Crystal & Space group & Theory & Cell volume V [Å³] & Number of atoms in the cell \\
\hline
Os4Pd5 & I4/mmm & PBEsol & 257.1 & 18 \\